DFT results

beta1-AlCu$_3$; MACE-MPA-0 (machine-learned potential); unit cell volume (Z = 4): 199.5 Å³; volume per atom: 12.47 Å³
Ti6Fe15Si7 (R-3); r2SCAN; volume of the conventional unit cell (hexagonal axes, 84 atoms): 937.4 Å³; volume per atom: 11.16 Å³
FeNa$_3$S$_8$Sn$_3$ (R$\bar{3}$m, no. 166); r2SCAN; unit cell volume (hexagonal axes): 987.3 Å³; number of formula units Z: 3
Bi$_{11}$Co$_2$Er$_9$Ni$_6$Zr$_2$ (C2, no. 5); optB88-vdW; cell volume: 1414 Å³; number of formula units Z: 2; volume per atom: 23.56 Å³
Sr2InTaO6 (C2/m); PBE; unit cell volume (Z = 2): 277.2 Å³
C$_7$H$_8$Br$_2$ (P$\bar{1}$, no. 2); r2SCAN+rVV10; unit cell volume: 801.0 Å³; number of formula units Z: 4; volume per atom: 11.78 Å³
CdMgO$_2$ (P4/mmm, no. 123); PBEsol; conventional cell volume: 46.36 Å³; number of formula units Z: 1
Cs$_2$F$_6$Hf (P$\bar{3}$m1, no. 164); r2SCAN+rVV10; cell volume: 169.0 Å³; number of formula units Z: 1
Mn5Fe (P-6m2); PBEsol; volume of the conventional unit cell (6 atoms): 61.83 Å³
Au$_5$SrZn (I$\bar{4}$m2, no. 119); BLYP; unit cell volume: 307.8 Å³; number of formula units Z: 2
IOY (R$\bar{3}$m, no. 166); r2SCAN+rVV10; unit cell volume (hexagonal axes): 421.8 Å³; number of formula units Z: 6; volume per atom: 23.43 Å³
scheelite-type AgO$_4$Re; SevenNet-l3i5 (machine-learned potential); unit cell volume (24 atoms): 363.4 Å³
ordered Mg$_{0.5}$Zn$_{0.5}$O (P6$_3$mc, no. 186); r2SCAN; conventional cell volume: 94.66 Å³; number of atoms in the cell: 8
InS (Pnnm); PBEsol; conventional cell volume (8 atoms): 184.4 Å³; volume per atom: 23.05 Å³
CsSe$_5$Ta (C2, no. 5); r2SCAN+rVV10; cell volume V: 896.0 Å³; number of atoms in the cell: 28; volume per atom: 32.00 Å³
Co3Ni4Cu (P3m1); EAM (force field); cell volume V (Z = 1): 89.14 Å³